Calculated properties

corundum-type indium(III) sulfide, electron trapped by its own lattice distortion by r2SCAN (remark: no self-trapped carrier was found) → polaron self-trapping energy 0.00 eV